{"compound": "intermetallic Ti₂NbAl", "space_group": "Fm-3m", "method": "PBEsol, quasi-harmonic to first order, at constant pressure", "heat capacity at constant pressure at 300 K by PBEsol [J/(mol K)]": 95.2}
{"compound": "cubic zirconium carbide (ZrC)", "method": "PBEsol, quasi-harmonic to first order, at constant pressure, with the electrons' part, if any", "heat capacity at constant pressure at 300 K by PBEsol [J/(mol K)]": 38.0, "measured": "heat capacity 38 J/(mol K)"}
{"compound": "yttrium rhodium boride Y₂RhB₆", "space_group": "Pmma", "method": "PBEsol, quasi-harmonic to first order, at constant pressure, with the electrons' part, if any", "heat capacity at constant pressure at 300 K by PBEsol [J/(mol K)]": 158.4}
{"compound": "ordered Sr₀.₅Ca₀.₅Tl₇", "space_group": "P-6m2", "method": "PBEsol, quasi-harmonic to first order, at constant pressure, with the electrons' part, if any", "heat capacity at constant pressure at 300 K by PBEsol [J/(mol K)]": 212.0}
{"compound": "cesium thallium gallium fluoride Cs₂TlGaF₆", "space_group": "Fm-3m", "method": "PBEsol, quasi-harmonic to first order, at constant pressure, with the electrons' part, if any", "heat capacity at constant pressure at 300 K by PBEsol [J/(mol K)]": 237}
{"compound": "intermetallic NbOs₃", "space_group": "P6₃/mmc", "method": "PBEsol, quasi-harmonic to first order, at constant pressure", "heat capacity at constant pressure at 300 K by PBEsol [J/(mol K)]": 100.0}
{"compound": "intermetallic Pa₂Os₃Al₉", "space_group": "Cmcm", "method": "PBEsol, quasi-harmonic to first order, at constant pressure, with the electrons' part, if any", "heat capacity at constant pressure at 300 K by PBEsol [J/(mol K)]": 318}
{"compound": "AgZn2", "space_group": "Fd-3m", "method": "PBEsol, quasi-harmonic to first order, at constant pressure", "heat capacity at constant pressure at 300 K by PBEsol [J/(mol K)]": 77.1}
{"compound": "Th2Ge", "space_group": "I4/mcm", "method": "PBEsol, quasi-harmonic to first order, at constant pressure", "heat capacity at constant pressure at 300 K by PBEsol [J/(mol K)]": 75.0}
{"compound": "YbAs", "space_group": "Fm-3m", "method": "PBEsol, quasi-harmonic to first order, at constant pressure, with the electrons' part, if any", "heat capacity at constant pressure at 300 K by PBEsol [J/(mol K)]": 51.8}
{"compound": "Be2C", "space_group": "Fm-3m", "method": "PBEsol, quasi-harmonic to first order, at constant pressure, with the electrons' part, if any", "heat capacity at constant pressure at 300 K by PBEsol [J/(mol K)]": 39.0, "measured": "heat capacity 10.34 cal/(mol K) (298.15 K)"}
{"compound": "protactinium osmium arsenide Pa₂OsAs", "space_group": "R-3m", "method": "PBEsol, quasi-harmonic to first order, at constant pressure", "heat capacity at constant pressure at 300 K by PBEsol [J/(mol K)]": 101.2}